{"formula": "LaNiGa", "sg": "P-62m", "xc": "r2SCAN meta-GGA", "ΔHf [eV/atom]": -0.55}
{"formula": "Bi2ZnTiO6", "sg": "Cm", "xc": "HSE06+D3", "ΔHf [eV/atom]": -1.84}